First-principles data

| crystal | symmetry | theory | remark | result |
|---|---|---|---|---|
| Mn3O6Te | R3 | r2SCAN+U | - | unit cell volume (hexagonal axes) 350.4 Å³; number of atoms in the cell 30; volume per atom 11.68 Å³ |
| Ba3Ca | Pmm2 | PET-OMAD-S (machine-learned potential) | - | unit cell volume 212.7 Å³; number of formula units Z 1; volume per atom 53.19 Å³ |
| Cd2O7Sb2 | C2/m | LDA | doubtful: it relaxed to a cell whose proportions differ from the given one's by over 8% | unit cell volume (22 atoms) 327.0 Å³ |
| CdGeLi2S3Se | Cm | optPBE-vdW | - | unit cell volume 360.6 Å³; number of formula units Z 2 |
| AuInSn2 | I4/mmm | r2SCAN+D3(BJ)-ATM | - | unit cell volume 188.6 Å³; number of formula units Z 2 |
| CaO6SiTe | P6_322 | r²SCAN | - | unit cell volume 214.4 Å³; number of atoms in the cell 18 |
| Sr4ONH2 | R-3m | r2SCAN+rVV10 | - | unit cell volume (hexagonal axes, 24 atoms) 456.5 Å³ |
| beta-BiI | - | LDA | - | unit cell volume 608.1 Å³; number of formula units Z 8 |
| cubic BaO3Pb | Pm-3m | MACE-MPA-0 (machine-learned potential) | - | unit cell volume (Z = 1) 82.40 Å³; volume per atom 16.48 Å³ |
| CaCo2PtO6 | C2/m | r²SCAN | - | unit cell volume 236.8 Å³; number of atoms in the cell 20 |
| cubic Laves phase Al2Yb | - | LAK | - | unit cell volume 486.0 Å³; number of formula units Z 8; volume per atom 20.25 Å³ |
| LaLiO7Sb2 | I-4m2 | LDA | - | unit cell volume 290.5 Å³; number of atoms in the cell 22; volume per atom 13.20 Å³ |
| MgRu2Sc3 | P4/mmm | r²SCAN | - | unit cell volume 113.6 Å³; number of atoms in the cell 6 |
| YGa | Cmcm | r²SCAN | - | unit cell volume 191.2 Å³; number of formula units Z 4 |
| CrKTe3 | Cmcm | r2SCAN+rVV10 | - | unit cell volume (Z = 4) 620.8 Å³; volume per atom 31.04 Å³ |
| Ca2Ge3 | C2/m | r2SCAN+rVV10 | - | unit cell volume (10 atoms) 241.1 Å³ |